monoclinic Ru2Pt (#12) by DFT (PBEsol) → cell volume 166.6 Å³, number of atoms in the cell 12
orthorhombic RbGaTe2 (#40) by hybrid DFT (HSE06) → cell volume 727.9 Å³, number of atoms in the cell 16, volume per atom 45.49 Å³
triclinic La3AlCrSe7 (#1) by r2SCAN+rVV10 → cell volume (Z = 2) 612.0 Å³
Sr3As2 (Immm) by DFT (PBEsol) → cell volume (10 atoms) 389.2 Å³
monoclinic ordered CsRbAuAs0.5P0.5 (#6) by DFT (PBEsol) → cell volume (8 atoms) 262.2 Å³, volume per atom 32.78 Å³
tetragonal KRbSeBr6 (#119) by DFT (PBE) → cell volume 625.4 Å³, number of atoms in the cell 18
orthorhombic TiSnO4 (#65) by rigid-ion Morse (force field) → cell volume 134.4 Å³, number of atoms in the cell 12
tetragonal Y3Ag2Al (#123) by r2SCAN+rVV10 → cell volume 140.7 Å³, number of atoms in the cell 6, volume per atom 23.45 Å³
trigonal TiSn (#164) by PET-OMat-S (machine-learned potential) → cell volume (4 atoms) 97.97 Å³, volume per atom 24.49 Å³
trigonal ordered AlTe0.5S2.5 (#156) by r2SCAN+rVV10 → cell volume 172.6 Å³, number of atoms in the cell 8
monoclinic Na4Lu3ScO8 (#5) by DFT (r2SCAN) → cell volume (32 atoms) 397.8 Å³, volume per atom 12.43 Å³
InSb (Pmna) by SevenNet-0 (machine-learned potential) → cell volume (16 atoms) 465.3 Å³
cubic LiF (#225) by DFT (r2SCAN) → cell volume (8 atoms) 62.99 Å³
tetragonal Zr2Ir3CuSi4 (#115) by optB86b-vdW → cell volume (10 atoms) 156.5 Å³
CaFeSi3 (I4mm) by DFT (r2SCAN) → cell volume (Z = 2) 160.2 Å³
tetragonal Pt3CuNiAl3 (#107) by PET-OMat-S (machine-learned potential) → cell volume (Z = 4) 457.7 Å³